First-principles data

Formula & Space group & Method & Heat capacity at constant pressure at 300 K by PBEsol [J/(mol K)] \\
\hline
LaRuGeSi & Cmcm & PBEsol, quasi-harmonic to first order, at constant pressure & 93.6 \\